Simulation summary

crystal; symmetry; method; constant-volume heat capacity at 50 K [J/(mol K)]; constant-volume heat capacity at 100 K [J/(mol K)]; constant-volume heat capacity at 200 K [J/(mol K)]; constant-volume heat capacity at 298 K [J/(mol K)]; constant-volume heat capacity at 600 K [J/(mol K)]; constant-volume heat capacity at 1000 K [J/(mol K)]
CuC4ONH7Cl; C2/m; r2SCAN+rVV10; 42; 80; 128; 159; 236; 291